{"compound": "NaSbTe2", "space_group": "R-3m", "method": "Boltzmann equation in the hybrid HSE06", "mean width of the phonons, as a share of their frequency, at 300 K by the Boltzmann equation in HSE06 [%]": 19.36}
{"compound": "Li2BaGeO4", "space_group": "I-42m", "method": "Boltzmann equation in the hybrid HSE06", "mean width of the phonons, as a share of their frequency, at 300 K by the Boltzmann equation in HSE06 [%]": 8.20}
{"compound": "strontium manganese titanium oxide Sr4MnTi3O12", "space_group": "R-3m, rhombohedral", "system": "temperature: 300, grain: 50", "method": "Boltzmann equation in the hybrid HSE06", "mean width of the phonons, as a share of their frequency, at 300 K by the Boltzmann equation in HSE06 [%]": 3.84}
{"compound": "copper palladium oxide CuPdO2", "space_group": "Pmna, orthorhombic", "system": "temperature: 300", "method": "Boltzmann equation in the hybrid HSE06", "mean width of the phonons, as a share of their frequency, at 300 K by the Boltzmann equation in HSE06 [%]": 0.50, "share of the lattice thermal conductivity that is tunnelling between modes at 300 K by the Boltzmann equation in HSE06 [%]": 0.00}